DFT (PBEsol) predicts that tetragonal Zr4V4SiGe3 [I4mm, #107] has a stiffness matrix element C33 of 319.8 GPa, a stiffness matrix element C44 of 102.5 GPa, a Poisson's ratio (Voigt–Reuss–Hill average) of 0.305, a longitudinal acoustic velocity (polycrystalline average) of 6.129 km s⁻¹, a S-wave velocity of the polycrystalline material of 3.244 km s⁻¹ and a Debye characteristic temperature from elastic data of 425.7 K.
r2SCAN meta-GGA predicts that rhombohedral Ba2BiBr [R-3m, #166] has a stiffness matrix element C33 of 23.00 GPa, a stiffness matrix element C44 of 15.15 GPa, a Poisson's ratio (Voigt–Reuss–Hill average) of 0.254, a longitudinal acoustic velocity (polycrystalline average) of 2.644 km s⁻¹, a S-wave velocity of the polycrystalline material of 1.519 km s⁻¹ and a Debye characteristic temperature from elastic data of 142.8 K.